First-principles data

[r2SCAN] CrGaSe3 (Pnma, orthorhombic), calculated at 600 K: κL along a = 2.5 W m-1 K-1, κL,b = 8.8 W m-1 K-1, lattice part of the thermal conductivity along c = 2.8 W m-1 K-1
[r²SCAN+U] BO3Pu (P2_1/m, monoclinic): average Bader volume per Pu atom = 17.8 Å3, average Bader volume per B atom = 1.6 Å3, average Bader volume per O atom = 13.9 Å3
[revTPSS] Al2NP (R3m, rhombohedral), P = 10 GPa: calculated VBM–CBM gap = 0.00 eV
[HSE06] H2HfSe (Pmn2_1, orthorhombic), uniaxial [100] strain of -1%: calculated VBM–CBM gap = 0.67 eV